Computed values

Tl4As2S5 (Cm, No. 8), start: r²SCAN; G0W0 from r2SCAN; minimum direct gap from r²SCAN-based G₀W₀ 2.11 eV; minimum direct gap minus fundamental gap from G0W0 on top of r2SCAN 0.29 eV